beta-Si3N4, Ge-vacancy pair (Ge_{Si}–V_{N}) by HSE06 => Eb for Ge_{Si}⁰ + V_{N}⁺³ ⇌ (Ge_{Si}-V_{N})⁺³ (isolated defects minus complex) 0.24 eV, Eb for Ge_{Si}⁰ + V_{N}⁺¹ ⇌ (Ge_{Si}-V_{N})⁺¹ (isolated defects minus complex) 1.03 eV, Eb for Ge_{Si}⁰ + V_{N}⁰ ⇌ (Ge_{Si}-V_{N})⁰ (isolated defects minus complex) 1.17 eV, Eb for Ge_{Si}⁰ + V_{N}⁻¹ ⇌ (Ge_{Si}-V_{N})⁻¹ (isolated defects minus complex) 1.21 eV, Eb for Ge_{Si}⁰ + V_{N}⁻² ⇌ (Ge_{Si}-V_{N})⁻² (isolated defects minus complex) 1.52 eV, Eb for Ge_{Si}⁻² + V_{N}⁻¹ ⇌ (Ge_{Si}-V_{N})⁻³ (isolated defects minus complex) 1.18 eV
monoclinic HfO2, S-Sr pair (S_{O}–Sr_{Hf}) by HSE06 => Eb for S_{O}⁺⁴ + Sr_{Hf}⁻² ⇌ (S_{O}-Sr_{Hf})⁺² (isolated defects minus complex) 2.95 eV, Eb for S_{O}⁺² + Sr_{Hf}⁻² ⇌ (S_{O}-Sr_{Hf})⁰ (isolated defects minus complex) 1.69 eV, Eb for S_{O}⁰ + Sr_{Hf}⁻² ⇌ (S_{O}-Sr_{Hf})⁻² (isolated defects minus complex) 0.51 eV